We ran r2SCAN+rVV10 on SrRbAs [Pnma, no. 62] and found that its volume of the unit cell is 421.4 Å³, its number of atoms in the cell is 12 and its volume per atom is 35.12 Å³.

We ran PBEsol on Al2In3N4Sb [R3m, no. 160] and found that its unit cell volume (hexagonal axes) is 492.9 Å³ and its number of atoms in the cell is 30.

We ran PET-OMAD-S (machine-learned potential) on TiSi3O8 [P2/m, no. 10] and found that its volume of the conventional unit cell (Z = 1) is 101.5 Å³.

We ran SOGGA on Bi2HgInAs2 [Pm, no. 6] and found that its cell volume (6 atoms) is 154.5 Å³.